First-principles data

r²SCAN gives Tl₂AlF₅ (Cmcm, No. 63) a highest longitudinal-optic (LO) polar mode frequency of 652 1/cm.

r2SCAN+U and HSE06 gives rhodonite (CaMn₄Si₅O₁₅) a highest longitudinal-optic (LO) polar mode frequency of 1128 1/cm.

r2SCAN+rVV10 and HSE06 gives KGdS₂ (R3̄m, No. 166) a highest longitudinal-optic (LO) polar mode frequency of 302 1/cm.

r²SCAN gives magnesium cobalt sulfide (Fd3̄m, No. 227) a highest longitudinal-optic (LO) polar mode frequency of 415 1/cm.